Computed values

NbRuSi (space group Ima2, orthorhombic) / r2SCAN meta-GGA / unit-cell volume 526.7 Å³ / number of atoms in the cell 36 / volume per atom 14.63 Å³
alpha-tantalum hemicarbide / r2SCAN meta-GGA / unit-cell volume (3 atoms) 41.40 Å³
indium(III) antimonide (space group Immm, orthorhombic) / DFT (PBE) / unit-cell volume (Z = 2) 112.8 Å³ / volume per atom 28.20 Å³
MgAl2ZrO6 (space group P-3m1, trigonal) / r2SCAN meta-GGA / unit-cell volume (Z = 1) 105.5 Å³ / volume per atom 10.55 Å³
niobium iron antimonide half-Heusler / PBE0 / unit-cell volume (Z = 4) 203.3 Å³
Tl2SiSTe2 (space group I4mm) / DFT (PBEsol) / unit-cell volume 361.0 Å³ / number of atoms in the cell 12
PtNi2 (space group Immm, orthorhombic) / EAM (force field) / unit-cell volume (Z = 2) 70.83 Å³
Cs3TlCo2Br8 (space group P-3m1, trigonal) / r2SCAN+U+rVV10 / unit-cell volume (Z = 1) 532.4 Å³ / volume per atom 38.03 Å³
trigonal cesium bismuth bromide / HSE06+D3 / unit-cell volume 522.6 Å³ / number of atoms in the cell 14
InCuFe2S4 (space group I-42m, tetragonal) / DFT (PBEsol) / unit-cell volume (Z = 2) 299.9 Å³
zircon-type lutetium orthophosphate (space group I4_1/amd, tetragonal) / PBE0 / unit-cell volume (Z = 4) 277.2 Å³
Sr2BiGaO6 (space group P21/c) / r2SCAN meta-GGA / unit-cell volume (Z = 2) 260.8 Å³
K8Bi7SbO24 (space group R3, rhombohedral) / HSE06 hybrid DFT / unit-cell volume (hexagonal axes, Z = 3) 2023 Å³ / volume per atom 16.86 Å³
ZrNb3C4 (space group Pmmm, orthorhombic) / PET-OMat-S (machine-learned potential) / unit-cell volume (8 atoms) 94.36 Å³
NbWMn2 (space group Fm-3m, cubic) / DFT (PBEsol) / unit-cell volume 214.5 Å³ / number of formula units Z 4
ordered Hf2.5Zr0.5Co2 (space group P4/mmm, tetragonal) / DFT (PBEsol) / unit-cell volume 163.6 Å³ / number of atoms in the cell 10 / volume per atom 16.36 Å³